Compound; Space group; System; Functional; Result
diamond-cubic Ge; Fd-3m; interstitial Li; DFT-HSE06; defect magnetic moment μ in the q = +1 state 0 Bohr magnetons
Rh2GaSn; P4/mmm; -; DFT-r2SCAN; "mean atoms-in-molecules (AIM) charge on Rh -0.63 e; mean atoms-in-molecules (AIM) charge on Ga 0.62 e; mean atoms-in-molecules (AIM) charge on Sn 0.64 e"
Pt2Ag5Au4; P2/m; -; DFT-r2SCAN; "closest Pt–Pt contact distance 2.65 Å; Pt–Ag nearest-neighbor distance 2.77 Å; Pt–Au nearest-neighbor distance 2.78 Å; closest Ag–Ag contact distance 2.82 Å; closest Au–Au contact distance 2.82 Å"
Ti2RhIr; Fm-3m; -; DFT-r2SCAN; "volume-normalized absorption cross section of a small nanosphere in water (400–700 nm) 9.2 μm²/μm³; volume-normalized absorption cross section of a small nanosphere in water (700–1350 nm) 8.3 μm²/μm³"
CaAu5; F-43m; -; PBEsol with spin–orbit coupling; "(1/ρ)(dρ/dT) at room temperature 0.34 % per K; specific electrical resistance at 77 K 7.1 μΩ·cm; 300 K resistivity of a 8 nm line along the most conductive of the three axes 52 μΩ·cm; 300 K current-weighted mean free path of conduction electrons 6.9 nm; τ_Drude (300 K) 8.9 fs; Wiedemann–Franz estimate of κe at room temperature 24 W m⁻¹ K⁻¹"
LiYbTe2; R-3m; -; HSEsol; lowest Γ-point phonon frequency excluding acoustic modes (imaginary reported as negative) 96.98 cm⁻¹
Lu3Rh9Sn3Si2; P-62m; -; DFT-r2SCAN; "average volume of lutetium atoms by Bader partitioning 13.7 Å3; average volume of rhodium atoms by Bader partitioning 18.7 Å3; average volume of tin atoms by Bader partitioning 16.7 Å3; average volume of silicon atoms by Bader partitioning 10.6 Å3"
BiCdS2Br; C2/m; -; r²SCAN shifted to the HSE06 gap; "refractive index extrapolated to infinite wavelength 2.73; optical permittivity ε_opt 7.46; n at 589 nm 2.99; long-wavelength refractive-index anisotropy 0.263; Δn(589 nm) 0.373; direct-transition absorption onset at α = 1 × 10⁴ cm⁻¹ 3.02 eV"